Mg$_{3}$Al in Imm2, no. 44
functional: r²SCAN
resistivity times mean free path along worst axis: 10.3 ×10⁻¹⁶ Ω m²

MoN in P6$_{3}$/mmc, no. 194
functional: GGA-PBEsol
phonon-limited resistivity at 300 K: 15.0 μΩ cm